When interstitial H in Lu2MgS4 (Fd-3m) is calculated with the study of a defect (r2SCAN+rVV10, against HSE06's band edges), the formation energy of interstitial H⁺ at the valence-band top is 0.00 eV and the defect's formation energy in mid-gap, under the growth that favours it is 1.43 eV.